Calculated properties

Within DFT (r2SCAN), Pt3Cu (space group P4/mmm) is found to have a unit cell volume of 57.57 Å³ and a number of formula units Z of 1.
Within SCAN+rVV10, PN2Cl5 (space group No. 1) is found to have a unit cell volume (Z = 1) of 203.1 Å³.
Within mBEEF, K6Au4BrCl (space group I4/mmm) is found to have a unit cell volume of 767.0 Å³ and a number of formula units Z of 2.
spinel VMg2O4 was studied in DFT (LDA), where its unit cell volume equals 559.7 Å³, its number of atoms in the cell equals 56 and its volume per atom equals 9.994 Å³.
Within DFT (r2SCAN), ordered WTe0.5S1.5 (space group No. 156) is found to have a volume of the conventional unit cell of 124.1 Å³ and a number of atoms in the cell of 6.
Zr3HfPb2Ba2O12 (space group No. 115) was studied in DFT (r2SCAN), where its volume of the unit cell equals 291.2 Å³ and its number of formula units Z equals 1.
InZnRhZr (space group No. 216) was studied in SevenNet-l3i5 (machine-learned potential), where its volume of the unit cell (16 atoms) equals 281.9 Å³.
TlLi2PSe4 (space group No. 121) was studied in r²SCAN+rVV10, where its volume of the conventional unit cell equals 387.4 Å³ and its number of formula units Z equals 2.
V8Sc7MnO32 (space group No. 1) was studied in r²SCANh, where its volume of the unit cell (Z = 1) equals 496.8 Å³.
Within DFT (r2SCAN), NiFe3Sb12 (space group No. 148) is found to have a unit-cell volume (hexagonal axes) of 1147 Å³ and a number of formula units Z of 3.
CuAg2RuO4 (space group No. 10) was studied in DFT-PBEsol (remark: doubtful), where its cell volume equals 98.53 Å³ and its number of formula units Z equals 1.
NaAgSe (space group No. 62) was studied in DFT-PBE, where its unit cell volume (12 atoms) equals 263.2 Å³.
ordered Mg1.5Zn3.5Cu (space group No. 166) was studied in DFT (r2SCAN), where its unit cell volume (hexagonal axes, 36 atoms) equals 552.2 Å³.
RaCo2CmO5 (space group P4/mmm) was studied in r²SCAN+U, where its unit cell volume equals 120.1 Å³ and its number of atoms in the cell equals 9.
Within rVV10, ordered SnTaTe0.25Se0.75 (space group No. 107) is found to have a volume of the unit cell (24 atoms) of 585.3 Å³.
BaV8O20 (space group P2) was studied in r²SCAN+U, where its conventional cell volume equals 454.4 Å³ and its number of atoms in the cell equals 29.
In3Pd3Pt3Sc2Zr (space group No. 44) was studied in hybrid DFT (HSE06), where its cell volume V equals 423.1 Å³ and its number of formula units Z equals 2.
Within DFT-PBEsol, SnTi4Sb (space group No. 187) is found to have a unit cell volume (Z = 1) of 105.5 Å³.
Within DFT (r2SCAN), Tl2Au2Rb (space group No. 12) is found to have a cell volume V of 298.3 Å³ and a number of formula units Z of 2.
YLaGa2O6 (space group No. 155) was studied in DFT-PBE, where its cell volume (hexagonal axes, 30 atoms) equals 354.0 Å³.
Within DFT (r2SCAN), ZnFe (space group No. 123) is found to have a volume of the conventional unit cell of 25.02 Å³, a number of atoms in the cell of 2 and a volume per atom of 12.51 Å³.
Ba2SrUO6 (space group R-3) was studied in MACE-MPA-0 (machine-learned potential), where its unit-cell volume (hexagonal axes, Z = 3) equals 541.0 Å³.
GaAgOS (space group No. 156) was studied in DFT-PBEsol, where its unit cell volume equals 65.04 Å³, its number of formula units Z equals 1 and its volume per atom equals 16.26 Å³.
Within DFT (r2SCAN), CoMgSi3 (space group No. 65) is found to have a unit-cell volume of 302.6 Å³, a number of formula units Z of 4 and a volume per atom of 15.13 Å³.